First-principles data

crystal & space group & theory & remark & total magnetic moment [μB/formula unit] \\
\hline
Fe4 O21 Se6 & P-1 & r²SCAN+U & - & 0.00 \\
Ba1 O10 P2 V2 & P21/c & r²SCAN+U & - & 0.00 \\
Mn1 Pd1 & P4/mmm & GGA-PBEsol & not the ground state & 4.40 \\
O7 Si2 Tc1 Yb1 & C2 & r²SCAN & - & 0.00 \\
Cs2Pd3Bi3 & P-6m2 & GGA-PBEsol & - & 0.00 \\
Ag1 Co2 Cu2 & R-3m & GGA-PBEsol & another spin order may be lower & 3.18 \\
Ge2 Mn1 Ti1 & Pbam & r²SCAN & - & 0.00 \\
Rb2CuBr3Cl & Amm2 & MS-B86bl & not the ground state & 1.00 \\
Li1 Nb2 Se4 & P-3m1 & r²SCAN & - & 0.00 \\
Mo3 Na2 S6 W3 & P-6 & r²SCAN & - & 0.00 \\
Br6 Ir1 Ti1 & C2/c & HSE & another spin order may be lower & 1.00 \\
PdAu3H & R-3m & r²SCAN & - & 0.00 \\